compound	symmetry	case	method	remark	result
ordered Ba0.5Ca0.5Cu5	Pmmm, orthorhombic	-	DFT-r2SCAN	-	intraband plasma frequency 4.41 eV; root-mean-square Fermi velocity 5.01 ×10⁵ m/s; product of electrical resistivity ρ and carrier mean free path λ 14.5 ×10⁻¹⁶ Ω m²; lowest Drude plasma frequency 3.57 eV; ω_p,max 5.61 eV; resistivity–mean free path product along the best axis 10.2 ×10⁻¹⁶ Ω m²
Hf3Ge3N8	R-3m, rhombohedral	-	DFT-PBEsol	without LO-TO splitting	top zone-centre optical mode 842 cm-1
CsTmZnTe3	Cmcm, orthorhombic	-	r2SCAN+rVV10	-	unsigned quadrupole coupling constant (QCC) of Zn 7.68 MHz; maximum zinc nuclear quadrupole resonance (NQR) frequency 2.18 MHz
LaRhSn2	Cmcm, orthorhombic	single silicon impurity atom	DFT-r2SCAN	it replaces Sn	dissolution energy at saturation 0.39 eV; ΔV on adding the solute -10.6 Å³ per solute atom
K3AgZn2F9	P-3m1	-	DFT-r2SCAN	-	atomic volume 14.2 A^3/atom
TiTa2Nb	P4/mmm	-	DFT-r2SCAN	-	ΔE_f 0.05 eV per atom
CdGeO3	R-3c	-	SevenNet-l3i5 (machine-learned potential)	-	bulk elastic modulus 183 GPa
NaYMnWO6	P21, monoclinic	-	r2SCAN+U, with HSE06's ε∞	-	highest optical phonon frequency for q → 0 including the nonanalytic term 858 cm-1
Ti4FeCo3	I4/mmm, tetragonal	ordered I4/mmm structure with 50% unlike-atom pairs	EAM (force field)	-	atomic volume 14.1 A^3/atom
LiMnO2	Pmmn	-	r2SCAN+U	-	average on-site harmonic force constant for lithium 47 N/m; average on-site harmonic force constant for manganese 342 N/m; average on-site harmonic force constant for oxygen 194 N/m
SrAgZnSn2	I-4m2, tetragonal	-	DFT-r2SCAN	-	theoretical band-gap energy 0.00 eV
Ca2YAu2AgIn3	Amm2, orthorhombic	(010) surface, film 6.8 angstroms in thickness	DFT-PBEsol	-	near-Fermi-level density of states (DOS, window half-width ≈ 0.2 eV) 0.793 states/eV per atom
ordered Ga0.5Al0.5BP2	Amm2, orthorhombic	-	DFT-HSE06	-	theoretical minimum direct band gap 1.425 eV
HfScCu2Si2	P21/m	-2.4% biaxial strain in the (100) plane	DFT-PBEsol	-	atomic volume 14.6 A^3/atom
amorphous Si23.1Sr9.7Al4.5O62.7	-	-	a learned potential	-	density ρ 2.943 g cm⁻³; atom density 67.562 atoms/nm³; mean cation coordination number 4.761
Ga2CrSbO8	Cmmm, orthorhombic	-	r2SCAN+U	-	C11 534 GPa; C12 45.1 GPa; C13 131 GPa; C22 341 GPa; C23 176 GPa; C33 463 GPa
ordered Cs0.25K0.25Na0.5Li3SiO4	I4/m, tetragonal	conduction electrons	r2SCAN + SOC	-	maximum S²σ/τ at 300 K 3.1 ×10¹⁰ W/(m K² s); maximum S²σ/τ at 600 K 8.4 ×10¹⁰ W/(m K² s); maximum S²σ/τ at 900 K 15 ×10¹⁰ W/(m K² s)
Sc2TiZnN	P4/mmm, tetragonal	-	DFT-PBEsol	-	near-Fermi-level density of states (DOS, window half-width ≈ 0.4 eV) 0.589 states/eV per atom
MnRh2Al3	P4/mmm, tetragonal	using the MnCo2Al3 cell parameters	PBEsol+DMFT	-	largest long-lived d-shell local moment in the paramagnetic state 1.445 μB; largest instantaneous d-electron local moment 2.243 μB; quasiparticle mass enhancement 2.742
Mn2GaC MAX phase	-	-	DFT-r2SCAN	-	bulk elastic modulus 165 GPa
Fe2O3	Ia-3	-	r2SCAN+U	-	electron density-of-states effective mass 18 m_e; N_c at 300 K 1.9e+21 cm⁻³; E(next same-spin CB) − E(lowest CB) 0.00 eV; valence-band hole effective mass 6.6 m_e; valence-band density-of-states effective mass 8.4 m_e; N_v at 300 K 6.2e+20 cm⁻³
Ca5AgO6	C2/m, monoclinic	(10-1) surface, O-terminated, with Ca5AgO4 beneath	DFT-r2SCAN	-	theoretical surface bandgap E_g 0.62 eV
Na3PaU2Se6	C2/m	-	r2SCAN+rVV10	-	theoretical electronic band gap E_g with SOC included 0.00 eV
Zr2Te4O11Br2	P-1, triclinic	-	r2SCAN+rVV10	-	C45 -0.6 GPa; C46 4.6 GPa; C56 6.7 GPa